Computed values

B2NP (100) (space group Pmn21), 7.2 Å film
functional: r²SCAN+D3(BJ)-ATM
specific surface energy: 0.4 J/m^2

MgGe(PO4)2 (space group C2/m)
functional: r²SCAN
remark: without LO-TO splitting
top zone-centre optical mode: 1250 cm^-1

InAl2NAs2 (space group I-4m2), +1% biaxial strain in the (001) plane
functional: MS2
volume per atom: 19 A^3/atom

Zr2PdAuCu2In2 (space group P-4m2)
functional: HSE12s
volume per atom: 18 A^3/atom